{"formula": "BaCr₃Mn₄O₁₂", "sg": "R-3", "xc": "r2SCAN", "remark": "another spin order may be lower", "total magnetic moment [μB per formula unit]": 24.0}
{"formula": "RbSi₂BO₆", "sg": "Cc", "xc": "PBE", "total magnetic moment [μB/formula unit]": 0.00}
{"formula": "Sr₅Ta₄O₁₅", "sg": "P-3c1", "xc": "r2SCAN", "magnetic moment [μB/formula unit]": 0.00}
{"formula": "RbVBr₃", "sg": "P6₃/mmc", "xc": "PBEsol", "remark": "other calculations of this phase find no net moment", "total magnetic moment per formula unit [μB]": 3.0}
{"formula": "calcium monofluorophosphate (CaPO₃F)", "sg": "Cc", "xc": "r2SCAN", "magnetic moment [μB/formula unit]": 0.00}
{"formula": "K₂(NO₂)(NO₃)", "sg": "Pmc2₁", "xc": "r2SCAN", "magnetic moment per formula unit [μB]": 0.00}
{"formula": "CuInCr₄S₈", "sg": "F-43m", "xc": "rSCAN", "remark": "other calculations of this phase find no net moment", "net magnetic moment [μB/formula unit]": 11.99}
{"formula": "SrCaSiB₂O₇", "sg": "Cmm2", "xc": "HSEsol", "total magnetic moment [μB per formula unit]": 0.00}
{"formula": "Cu₂GeTeS₂", "sg": "Imm2", "xc": "r2SCAN", "total spin moment per formula unit [μB]": 0.00}
{"formula": "Tl₃Ta₂O₆", "sg": "P6₃/mcm", "xc": "r2SCAN+rVV10", "magnetic moment per formula unit [μB]": 0.00}
{"formula": "scheelite-type europium(II) molybdate", "xc": "PBE", "total magnetic moment [μB/formula unit]": 7.00}
{"formula": "AlCrF₆", "sg": "P-31c", "xc": "r2SCAN+U", "total spin moment per formula unit [μB]": 0.00}
{"formula": "RbTa3O7(O2)", "sg": "C2/m", "xc": "HSE06", "magnetic moment per formula unit [μB]": 0.00}
{"formula": "Sr₃NiO₄", "sg": "Pnnm", "xc": "r2SCAN+U", "magnetic moment [μB/formula unit]": 0.00}
{"formula": "silver bismuth disulfide (AgBiS₂)", "sg": "R-3m", "xc": "LDA", "total magnetic moment [μB per formula unit]": 0.00}
{"formula": "Gd₃BiO₃", "sg": "C2/m", "xc": "r2SCAN", "magnetic moment [μB per formula unit]": 0.00}
{"formula": "Cs₂CeI₆", "sg": "Fm-3m", "xc": "r2SCAN+rVV10", "magnetic moment per formula unit [μB]": 0.00}
{"formula": "Ba₂IrTaSe₆", "sg": "R-3", "xc": "r2SCAN+rVV10", "total magnetic moment per formula unit [Bohr magnetons]": 0.00}
{"formula": "Ir2Si3", "sg": "P21/m", "xc": "r2SCAN", "total magnetic moment per formula unit [μB]": 0.00}
{"formula": "Zn₂GeS₄", "sg": "I-4", "xc": "HSE06", "magnetic moment [μB/formula unit]": 0.00}
{"formula": "Fe2MnSi", "sg": "Fm-3m", "xc": "r2SCAN+rVV10", "remark": "in its own antiferromagnetic order", "total spin moment per formula unit [μB]": 0.00}
{"formula": "CoCu5Al", "sg": "R3m", "xc": "r2SCAN+rVV10", "remark": "another spin order may be lower", "net moment [μB/formula unit]": 1.87}
{"formula": "ScPd₃H", "sg": "Pm-3m", "xc": "r2SCAN+rVV10", "total magnetic moment [μB per formula unit]": 0.00}
{"formula": "Sr₂MnNbO₆", "sg": "I4/m", "xc": "r2SCAN+U", "net magnetic moment [μB per formula unit]": 0.00}
{"formula": "chalcopyrite magnesium silicon nitride", "xc": "r2SCAN", "magnetic moment per formula unit [μB]": 0.00}
{"formula": "TiCoNi₂Sb₄", "sg": "P2/m", "xc": "r2SCAN+rVV10", "net moment per formula unit [μB]": 0.00}
{"formula": "potassium tetrafluoronickelate (K₂NiF₄)", "sg": "I4/mmm", "xc": "LDA", "remark": "not the ground state", "total magnetic moment [μB/formula unit]": 1.93}
{"formula": "Sc₃Co₁₁B₄", "sg": "P6/mmm", "xc": "r2SCAN", "remark": "the magnetic order is undecided", "total magnetic moment [μB per formula unit]": 10.40}
{"formula": "YNiHgZn₃", "sg": "R3m", "xc": "r2SCAN", "net moment per formula unit [μB]": 0.00}
{"formula": "CoNi", "sg": "P-6m2", "xc": "r2SCAN", "magnetic moment [μB/formula unit]": 2.6}
{"formula": "Rh₃NiGa₂", "sg": "P-3m1", "xc": "vdW-DF-cx", "magnetic moment [μB per formula unit]": 0.93}
{"formula": "MgAl₂Se₄", "sg": "I-42m", "xc": "r2SCAN+rVV10", "total spin moment [μB per formula unit]": 0.00}